Calculated properties

We ran hybrid DFT (HSE06) on NbMnAl2 (Imm2) and found that its unit cell volume is 110.9 Å³ and its number of formula units Z is 2. When VW3 (I4/mmm) is calculated with SevenNet-0 (machine-learned potential), the unit cell volume is 124.2 Å³ and the number of formula units Z is 2. We ran r²SCAN+SOC on MgIn2 (P-62m) and found that its unit cell volume is 146.0 Å³, its number of atoms in the cell is 6 and its volume per atom is 24.34 Å³. When Nb2Ni (I4/mcm) is calculated with MACE-MPA-0 (machine-learned potential), the unit cell volume (12 atoms) is 192.0 Å³. When chalcopyrite CuGaTe2 (I-42d) is calculated with DFT (r2SCAN), the unit cell volume (16 atoms) is 437.3 Å³. When PrCu2Sn2 (I4/mmm) is calculated with r²SCAN+rVV10, the unit cell volume (Z = 2) is 210.2 Å³. We ran rev-vdW-DF2 on Mn3Te4 (R-3m) and found that its unit cell volume (hexagonal axes) is 470.7 Å³, its number of atoms in the cell is 21 and its volume per atom is 22.42 Å³. When LiAlSi2O6 (C222) is calculated with DFT (r2SCAN), the unit cell volume is 260.3 Å³, the number of formula units Z is 2 and the volume per atom is 13.02 Å³. We ran DFT-PBEsol on MgZnHf2N4 (C2) (remark: doubtful: it relaxed to a cell whose proportions differ from the given one's by over 8%) and found that its unit cell volume (16 atoms) is 217.1 Å³ and its volume per atom is 13.57 Å³. When platinum is calculated with vdW-DF-cx, the unit cell volume is 60.56 Å³ and the number of atoms in the cell is 4. When CdHgZn2Se4 (R3m) is calculated with Stillinger-Weber (force field), the unit cell volume (hexagonal axes) is 604.3 Å³ and the number of atoms in the cell is 24. We ran DFT (r2SCAN) on wurtzite gallium antimonide (P63mc) and found that its unit cell volume (4 atoms) is 114.7 Å³. We ran MACE-MPA-0 (machine-learned potential) on Y3Pt2AuZn3 (P-62m) and found that its unit cell volume (9 atoms) is 183.9 Å³ and its volume per atom is 20.44 Å³. When Ca3SiS (P3m1) is calculated with MACE-MPA-0 (machine-learned potential), the unit cell volume is 145.7 Å³ and the number of formula units Z is 1. When CsInTe2 (C2/c) is calculated with HSE06+D3 (remark: it relaxed far from the starting structure), the unit cell volume (64 atoms) is 2596 Å³. We ran DFT (r2SCAN) on Ta6S (P-1) and found that its unit cell volume is 244.6 Å³ and its number of formula units Z is 2. When Bi4V2W2O17 (P1) is calculated with r²SCAN+U, the unit cell volume (25 atoms) is 355.5 Å³. When K2CoH7 (P-42m) is calculated with DFT (r2SCAN), the unit cell volume is 274.8 Å³ and the number of atoms in the cell is 20. We ran DFT (r2SCAN) on LuZrN2 (R-3m) and found that its unit cell volume (hexagonal axes) is 150.5 Å³ and its number of atoms in the cell is 12. We ran r²SCAN+rVV10 on ScGe3As5 (P3m1) and found that its unit cell volume is 1626 Å³ and its number of atoms in the cell is 72. When GeBiSbTe4 (R3m) is calculated with rev-vdW-DF2, the unit cell volume (hexagonal axes, 21 atoms) is 677.0 Å³ and the volume per atom is 32.24 Å³. We ran PET-OMat-S (machine-learned potential) on HfNbCoSi2 (C2/m) and found that its unit cell volume (Z = 4) is 298.9 Å³. We ran PET-MAD-S 1.6+D3(BJ) (machine-learned potential) on zinc-blende AlP (F-43m) and found that its unit cell volume is 161.9 Å³ and its number of atoms in the cell is 8. When Ba2NbSnO6 (Fm-3m) is calculated with SevenNet-0 (machine-learned potential), the unit cell volume (40 atoms) is 599.3 Å³. When Na2Mn3O7 (P-1) is calculated with PBE+U, the unit cell volume (Z = 2) is 289.0 Å³. We ran DFT (r2SCAN) on MgCdZn2Te2Se2 (P21212) and found that its unit cell volume is 449.3 Å³ and its number of formula units Z is 2. When Zn16Ti7GeO32 (C2/m) is calculated with r²SCANh, the unit cell volume (Z = 2) is 1195 Å³. When CoBe (Pm-3m) is calculated with DFT (r2SCAN), the unit cell volume (2 atoms) is 17.04 Å³ and the volume per atom is 8.520 Å³. When Li4PH (I41/a) is calculated with DFT-PBE, the unit cell volume is 340.9 Å³ and the number of formula units Z is 4. We ran DFT-PBEsol on Ag2Pb2S3 (C2/m) and found that its unit cell volume is 330.8 Å³ and its number of formula units Z is 2. We ran DFT-PBE on LiCu3In2 (P-3m1) and found that its unit cell volume (Z = 2) is 225.9 Å³. We ran DFT-PBEsol on GeHfSiO6 (P2) and found that its unit cell volume is 164.9 Å³, its number of formula units Z is 1 and its volume per atom is 18.32 Å³.